DFT results

## a-Hf0.51Al0.34La0.15O1.755
r2SCAN+rVV10 results
remark: a learned potential made the glass; this method failed its lab check; its conductivities tend to be low
AF thermal conductivity at 100 K: 0.364 W/(m·K)
AF thermal conductivity at 150 K: 0.519 W/(m·K)
AF thermal conductivity at 200 K: 0.640 W/(m·K)
AF thermal conductivity at 250 K: 0.731 W/(m·K)
AF thermal conductivity at 400 K: 0.881 W/(m·K)
AF thermal conductivity at 500 K: 0.928 W/(m·K)

## PbZnSe2, 2D sheet, two layers, parallel, Se over Se
mBEEF results
remark: doubtful
work function Φ: 2.71 eV

## Zr3O (No. 182)
r2SCAN results
superconducting energy gap: 0.93 meV
relative variation of the superconducting energy gap Δ: 23 %
London penetration depth λ_L: 110 nm
coherence length: 28 nm
γ (with electron-phonon mass enhancement): 15 mJ/(K² mol of formula units)
N_↑(E_F) + N_↓(E_F): 0.88 per eV per atom

## TaFeRuGa (F-43m)
r2SCAN results
tantalum 5d occupation number per atom: 3.8
occupied Ta 5d band center relative to the valence band maximum: -3.53 eV
iron 3d occupation number per atom: 7.0
occupied Fe 3d band center relative to the valence band maximum: -1.93 eV
ruthenium 4d occupation number per atom: 7.4
occupied Ru 4d band center relative to the valence band maximum: -3.31 eV

## K3YSc2Se6 (No. 12)
r2SCAN+rVV10 shifted to the HSE06 gap results
static refractive index n(0): 2.35
electronic dielectric constant: 5.53
RI at 589 nm: 2.53
static electronic birefringence: 0.154
optical anisotropy Δn (589 nm): 0.229
optical absorption edge at 1 μm⁻¹ (direct transitions only): 3.18 eV

## NaLaNiCuAs2 (No. 156), 1 + 1 superlattice
OFR2 results
formation enthalpy: -0.72 eV/atom

## La4Cu3In5 (No. 187)
PBEsol results
magnetic moment per atom: 0.00 μ_B/atom

## Pnma platinum silicide (011)/P21/c xenon tetrafluoride (100)
r2SCAN+rVV10 results
shortest film–substrate distance: 1.58 Å
interface dipole potential: -1.26 eV

## La3Pt6Cu2Au (No. 12)
r2SCAN results
average DOS within approximately ±0.4 eV of the Fermi level: 0.261 states/eV per atom
maximum zone-centre vibrational frequency of the computational cell: 168.7 cm-1

## Zr3Nb2Ga3 (No. 193)
r2SCAN results
principal component of the electric field gradient at the zirconium site: -5.25 ×10²¹ V/m²
electric field gradient asymmetry η at the zirconium nucleus: 0.52
unsigned quadrupole coupling constant (QCC) of Zr: 22.3 MHz
highest pure quadrupole resonance frequency of zirconium: 6.39 MHz
principal component of the electric field gradient at the niobium site: -2.25 ×10²¹ V/m²
electric field gradient asymmetry η at the niobium nucleus: 0.00

## TlMnTiCl6 (No. 9)
r2SCAN+U+rVV10 results
average QTAIM charge of Tl: 0.80 e
average QTAIM charge of Mn: 1.46 e
average QTAIM charge of Ti: 1.93 e
average QTAIM charge of Cl: -0.70 e

## CaBiMn2O6 (No. 31)
r2SCAN+U results
elastic constant C55: 92.4 GPa
elastic constant C66: 104 GPa